{"formula": "In0.5625Al0.4375As0.125P0.25Sb0.625/In0.3125Al0.6875P0.3125Sb0.6875 on GaSb(001)", "xc": "HSE06 + SOC", "hole barrier from the first layer into the second [eV]": 0.028, "calculated first layer's gap [eV]": 1.051, "calculated second layer's gap [eV]": 1.275}